TlRuO4 (Imma)
functional: r²SCAN
volume per atom: 12.8 Å^3/atom

Mg$_{4}$SSe$_{2}$Te (R3m, #160)
functional: HSE
calculated band gap: 2.34 eV